Calculated properties

Na$_2$MnGeO$_4$ in Pc, No. 7
functional: r²SCAN+U
density: 3.56 g/cm³
energy above competing phases: -16 meV/atom

PdCuTe$_2$Se$_2$ in P2/m, No. 10, 1 + 1 superlattice
functional: r2SCAN
density: 7.368 g/cm³
mean distance to the nearest neighbour: 2.554 Å
lattice constant a: 5.011 Å
lattice constant b: 3.846 Å
lattice constant c: 6.832 Å
β of the conventional cell: 93.54 °

Na2MgMnO4 in P2/m
functional: r²SCAN+U
elastic constant (C11): 273 GPa
elastic constant (C12): 61.2 GPa
elastic constant (C13): 49.5 GPa
elastic constant (C22): 297 GPa
elastic constant (C23): 49.4 GPa
elastic constant (C33): 227 GPa

Pd$_3$V$_2$S$_8$ in P$\bar{3}$m1, No. 164
functional: r²SCAN+rVV10
hole mass (in the ab plane): 2.3 m_e
hole mass (along c): 0.82 m_e

MgNbRhIr in F$\bar{4}$3m, No. 216
functional: r2SCAN
unscreened plasma energy of free electrons: 3.94 eV
lowest plasmon: 12.93 eV
sunlight absorbed by an opaque piece: 46 %
daylight through a 10 nm film: 26 %
mean interband ε2 from 800 to 2500 nm: 31

TaON in C2/m
functional: r2SCAN
elastic constant (C46): -9.1 GPa

CrMnAl in I4mm, No. 107, (110) face, terminated by CrMnAl over CrMnAl
functional: r2SCAN
tensile surface stress averaged over directions: 0.8 N/m

C$_{20}$H$_{12}$CuN$_2$O$_4$ in C2/c, No. 15, neutral H vacancy, site 8f at 0.16 0.19 0.4, H-rich
functional: r²SCAN+rVV10
formation energy: 2.52 eV

Cr3Fe in Cmmm
functional: r2SCAN
permittivity at 633 nm (ε1): 14
permittivity at 633 nm (ε2): 23

Ag$_2$Sb$_2$MnSe$_6$ in C2/m, No. 12
functional: r2SCAN
net magnetic moment: 0.38 μB/atom

Ba2SrTi3O9 in Cm, K substituting for Ba, 1 in 4
functional: HSE06
calculated widest gap near the Fermi level: 3.327 eV
calculated gap between filled and empty levels: 0.000 eV

Mn$_2$ZnGa in P4/mmm, No. 123
functional: revTPSS
volume: 12.8 Å³/atom

Ga₃RuBa in Pm3̄m, no. 221
functional: r2SCAN
states at the Fermi level per eV per atom of its element (Ba 5d): 1.09
states at the Fermi level per eV per atom of its element (Ru 4d): 0.84
states at the Fermi level per eV per atom of its element (Ga 4s): 0.004
states at the Fermi level per eV per atom of its element (Ga 4p): 0.26

ScWB$_2$ in P2/c, No. 13
functional: r2SCAN
electrons per atom (filled shells, Sc 3d): 2.0
band centre from the Fermi level (filled shells, Sc 3d): -2.53 eV
electrons per atom (filled shells, W 5d): 4.8
band centre from the Fermi level (filled shells, W 5d): -2.88 eV
electrons per atom (filled shells, B 2p): 2.6
band centre from the Fermi level (filled shells, B 2p): -4.00 eV

Im-3m Li(100) on P4132 Nb3Al2C(100)
functional: r²SCAN+rVV10
work of separation: 2.27 J/m²
shortest distance across: 2.07 Å
contact potential: -1.10 eV

LiYGa$_4$ in P$\bar{6}$m2, No. 187
functional: HSE06+SOC
undoped Seebeck coefficient (a, 300 K): -11 μV/K
undoped Seebeck coefficient (a, 600 K): -21 μV/K
undoped Seebeck coefficient (a, 900 K): -29 μV/K
undoped Seebeck coefficient (c, 300 K): -22 μV/K
undoped Seebeck coefficient (c, 600 K): -36 μV/K
undoped Seebeck coefficient (c, 900 K): -43 μV/K

CaGa2As2 in R-3m, holes
functional: HSE06+SOC
Seebeck coefficient at 300 K (doping 1e+18 per cm³): 260 μV/K
Seebeck coefficient at 300 K (doping 1e+19 per cm³): 103 μV/K
Seebeck coefficient at 300 K (doping 1e+20 per cm³): 32 μV/K

KSi$_2$P$_3$ in C2/c, No. 15, substitutional O impurity at the P site, site 8f at 0.17 0.06 0.94, in the growth that favours it most
functional: r²SCAN with HSE06 band edges
formation energy with Fermi level at valence band top (charge +1): 0.34 eV
formation energy with Fermi level at valence band top (charge 0): 1.98 eV
formation energy with Fermi level at valence band top (charge -1): 4.13 eV

Rh2CuGe in Fm-3m, (111) surface, ending in Rh over Ge
functional: r2SCAN
work function: 4.55 eV

KNH$_2$ in P2$_1$/m, No. 11
functional: r²SCAN+rVV10
mean electron effective mass: 0.45 m_e

Fe2Pd3Au3 in Pmmm
functional: r2SCAN
volume: 15.4 Å³/atom

baddeleyite (ZrO$_2$), Ga–Ta complex (Ga$_{Zr}$–Ta$_{Zr}$)
functional: HSE06
remark: the host may rearrange around Ga_Zr–Ta_Zr(+2); the host may rearrange around Ga_Zr(+2)
binding energy (positive if they attract) (Fermi level at the host's own trapped hole's level): -0.06 eV

Tl2BaTe2 in P-3m1
functional: G0W0 from r²SCAN (with r²SCAN's spin-orbit coupling added)
calculated least direct gap by G0W0 with spin-orbit coupling: 2.15 eV
calculated excess of the least direct gap over the band gap by G0W0 with spin-orbit coupling: 0.00 eV

MnNi$_3$ in P6$_3$/mmc, No. 194, substitutional Co impurity at the Mn site, 1 in 6
functional: OFR2
remark: doubtful: it includes the strain energy of another functional's geometry
substitution energy: 0.28 eV

WCr$_4$Ru in F$\bar{4}$3m, No. 216
functional: r2SCAN
formation energy: 0.28 eV/atom

TiWS2Te2 in P3m1
functional: TM
remark: doubtful: it includes the strain energy of another functional's geometry
formation energy: -0.71 eV/atom

RbPaV$_2$O$_8$ in P$\bar{3}$m1, No. 164
functional: HSE06
calculated band gap: 4.71 eV

CoGe$_2$ in Cmce, No. 64, +1.5% biaxial strain in the (001) plane, other dimensions held
functional: HSE06
density of states within about 0.4 eV of the Fermi level: 0.275 states/eV per atom
energy relative to the unstrained cell: 6.682 meV/atom
mean in-plane stress, positive in tension: 4.915 GPa

LaHfO$_2$N in I2$_1$2$_1$2$_1$, No. 24
functional: r2SCAN
powder d: 6.11 pm/V
largest d with pump and harmonic polarised alike: 8.35 pm/V
Miller ratio: 0.055 pm/V

RhAgNiAl$_5$ in P3m1, No. 156
functional: MACE-MPA-0 (machine-learned potential)
lowest optical phonon at the zone centre (negative if imaginary): 56.63 cm⁻¹

rutile TiO$_2$
functional: r²SCAN0
calculated band gap: 4.50 eV
lab value: band gap = 3.0 eV (rutile, bulk)

Na2CuAsS4 in I-42m
functional: MACE-MPA-0 (machine-learned potential)
formation energy: -0.49 eV/atom